Calculated properties

Ag7 Mg2 Sn2 (C2/m) | r2SCAN meta-GGA | cell volume (Z = 2): 430.3 Å³ | volume per atom: 19.56 Å³
TlGa3F12 (R-3m) | r2SCAN meta-GGA | cell volume (hexagonal axes, 48 atoms): 846.7 Å³
CuAu-ordered Ga$_{2}$AsP | HSE06 hybrid DFT | cell volume (4 atoms): 86.44 Å³
In2GaBN4 (I-42m) | r2SCAN meta-GGA | cell volume (Z = 2): 184.8 Å³
Al1 N1 O4 (P$\bar{1}$) | r²SCAN+rVV10 | cell volume: 812.2 Å³ | number of atoms in the cell: 72
Co1 Fe1 (P$\bar{6}$m2) | LAK | cell volume (2 atoms): 20.70 Å³
Na2MoO4 (Fd-3m) | r²SCAN+rVV10 | cell volume: 732.5 Å³ | number of atoms in the cell: 56 | volume per atom: 13.08 Å³
Ba1 Ca1 Si1 (P$\bar{6}$2m) | r²SCAN+rVV10 | cell volume: 294.5 Å³ | number of formula units Z: 3
Mg4 S5 Zn1 (R3m) | DFT (PBEsol) | cell volume (hexagonal axes): 655.8 Å³ | number of formula units Z: 3 | volume per atom: 21.86 Å³
chalcopyrite LiInTe2 (I-42d) | DFT (PBE) | cell volume (Z = 4): 545.1 Å³
N4 Ti3 Zr1 (P4/mmm) | DFT (PBEsol) | cell volume: 80.22 Å³ | number of formula units Z: 1 | volume per atom: 10.03 Å³
B6As (Cmcm) | r2SCAN meta-GGA | cell volume (56 atoms): 518.6 Å³ | volume per atom: 9.260 Å³
Ge1 Hf1 Te1 (P4/nmm) | r2SCAN meta-GGA | cell volume (6 atoms): 128.5 Å³
rhombohedral antimony(III) telluride (R$\bar{3}$m) | DFT (PBE) | cell volume (hexagonal axes): 516.3 Å³ | number of atoms in the cell: 15
Pt3HgCd2 (Cmmm) | r2SCAN meta-GGA | cell volume: 206.4 Å³ | number of formula units Z: 2
Ru2 Ta1 Ti1 (P4/mmm) | DFT (PBEsol) | cell volume: 59.08 Å³ | number of atoms in the cell: 4 | volume per atom: 14.77 Å³